First-principles data

PET-OMat-S (machine-learned potential) run on monoclinic Ga2Au2TeSe3 (C2) finished: unit cell volume = 429.1 Å³, number of formula units Z = 2, volume per atom = 26.82 Å³
WC run on Ba2InBiO6 (R-3) finished: unit cell volume (hexagonal axes, 30 atoms) = 464.4 Å³
MACE-MPA-0 (machine-learned potential) run on Ba3Pd2Ge4 (C2/m) finished: unit cell volume (18 atoms) = 502.8 Å³
SCAN run on Sr2SiGeH12 (R-3m) finished: unit cell volume (hexagonal axes, 48 atoms) = 473.7 Å³